DFT results

Compound  Space group  Method  Result
GaB₃Sb₄  #25  r2SCAN meta-GGA  volume of the unit cell 163.6 Å³; number of atoms in the cell 8
HfSiO₄  #216  r2SCAN meta-GGA  volume of the unit cell (24 atoms) 548.1 Å³
Si2GeSn  Pmm2  r2SCAN meta-GGA  volume of the unit cell 192.2 Å³; number of formula units Z 2
LiAgC₂  #187  HSE06 hybrid DFT  volume of the conventional unit cell (4 atoms) 67.70 Å³
LiCu₃HfSe₄  #215  r2SCAN meta-GGA  volume of the conventional unit cell (9 atoms) 194.7 Å³; volume per atom 21.63 Å³
Mg₄Ag₃Al  #123  HSE06 hybrid DFT  unit cell volume 149.0 Å³; number of formula units Z 1; volume per atom 18.63 Å³
BaZnAg3  I4mm  GGA-PBEsol  conventional cell volume 229.8 Å³; number of formula units Z 2; volume per atom 22.98 Å³
B2 RuAl  #221  LAK  cell volume V 27.16 Å³; number of atoms in the cell 2
Rb₂CuCrI₆  #164  GGA-PBEsol  cell volume V 353.1 Å³; number of atoms in the cell 10; volume per atom 35.31 Å³
Pu2Ir  P-62m  PET-OMat-S (machine-learned potential)  unit-cell volume 209.3 Å³; number of formula units Z 3
CaGa₂S₄  #66  r2SCAN+rVV10  volume of the conventional unit cell 608.7 Å³; number of atoms in the cell 28
CaTiCd₄Sb₄  #10  GGA-PBEsol  cell volume 259.1 Å³; number of formula units Z 1; volume per atom 25.91 Å³
Nb2Se3  P21/m  PBEsol+D3(BJ)-ATM  cell volume (10 atoms) 187.9 Å³
rock-salt NbC  -  AM05  unit cell volume (8 atoms) 88.07 Å³
TaW₃Ge₂Si₆  #8  PET-MAD-S 1.6 (machine-learned potential)  volume of the unit cell 336.0 Å³; number of formula units Z 2
cubic LaAlO₃  #221  optB88-vdW  unit cell volume 55.34 Å³; number of atoms in the cell 5
Zr₅Mo  #123  PET-MAD-S 1.6 (machine-learned potential)  volume of the unit cell 132.8 Å³; number of atoms in the cell 6; volume per atom 22.14 Å³
Cd₄As₂I₃  #205  revPBE+D3  volume of the unit cell (Z = 8) 2151 Å³
A15 V₃Sn  #223  PET-OMATPES (a learned potential that was trained on r2SCAN), at its own relaxed structure and not DFT's  cell volume V 120.6 Å³; number of formula units Z 2; volume per atom 15.08 Å³
Sc₅O₇  #12  r2SCAN meta-GGA  volume of the unit cell 262.3 Å³; number of formula units Z 2; volume per atom 10.93 Å³
K₂AgAsSe₄  #121  r2SCAN+rVV10  unit-cell volume 429.9 Å³; number of atoms in the cell 16
Heusler LiPd₂Ge  #225  rSCAN  volume of the unit cell (Z = 4) 219.3 Å³; volume per atom 13.71 Å³
CsRbLi2S2  P4mm  vdW-DF-cx  unit cell volume 147.4 Å³; number of formula units Z 1
CaCr₂Al₂₀  #227  r2SCAN meta-GGA  volume of the unit cell (184 atoms) 2975 Å³
Ba₂PdO₃  #71  r2SCAN meta-GGA  cell volume V (Z = 2) 210.1 Å³
MnAlSi  P4/nmm  GGA-PBEsol  cell volume 71.64 Å³; number of atoms in the cell 6
Nb₂RhCo₂  #127  GGA-PBEsol  unit cell volume (Z = 2) 136.4 Å³
LiV₄Cr₃O₁₂  #1  PBE+U  cell volume 209.2 Å³; number of atoms in the cell 20; volume per atom 10.46 Å³
In₂O₃  #148  DFT-LDA  cell volume (hexagonal axes) 394.2 Å³; number of formula units Z 6; volume per atom 13.14 Å³
ordered BiSI₀.₇₅Cl₀.₂₅  #8  r2SCAN+D3(BJ)  unit cell volume (24 atoms) 769.5 Å³
Cs₂VP₂  #72  r2SCAN meta-GGA  unit-cell volume (Z = 4) 679.6 Å³
Cu4Al  R-3m  GGA-PBEsol  unit cell volume (hexagonal axes) 181.5 Å³; number of formula units Z 3; volume per atom 12.10 Å³